Computed values

Q: What does r²SCAN give for Bi2 Cs1 Li1 Mg2 in P-3m1, No. 164?
A: The magnetic moment is 0.00 μB/formula unit.

Task: estimate the GGA-PBEsol result for Ga1 La2 O6 Ti1 in R-3, No. 148 (remark: another spin order may be lower).
Answer: magnetic moment 1.0 μB/formula unit

Q: What does r²SCAN give for Cl4 Cu2 F1 K1 in P4/mmm, No. 123?
A: The magnetic moment is 0.00 μB/formula unit.

Task: estimate the LDA result for C1 Fe6 Ge2 in P-62m, No. 189 (remark: another spin order may be lower).
Answer: magnetic moment 12.27 μB/formula unit

Task: estimate the r2SCAN+U result for Cr1 O6 Pd1 Ta1 in P4<sub>2</sub>nm, No. 102.
Answer: magnetic moment 0.00 μB/formula unit

Q: What does r²SCAN give for Mo8 Ti1 in I4/mmm, No. 139?
A: The magnetic moment is 0.00 μB/formula unit.

Q: What does AM05 give for Ca1 F6 V1 Zn1 in P312, No. 149 (remark: another spin order may be lower)?
A: The magnetic moment is 3.00 μB/formula unit.

Q: What does HSEsol give for Al1 As3 Te6 in Pm, No. 6?
A: The magnetic moment is 0.00 μB/formula unit.

Q: What does r²SCAN give for Ir1 Nb1 Zn1 in P-62m, No. 189?
A: The magnetic moment is 0.00 μB/formula unit.

Task: estimate the GGA-PBE result for CaSrRu2O6 in Imm2 (remark: another spin order may be lower).
Answer: magnetic moment 3.91 μB/formula unit

Q: What does LDA give for Zn2Mn2S3Te in Pm?
A: The magnetic moment is 0.16 μB/formula unit.

Task: estimate the GGA-PBEsol result for As1 Fe2 O6 Sb1 in R3m, No. 160 (remark: not the ground state).
Answer: magnetic moment 9.89 μB/formula unit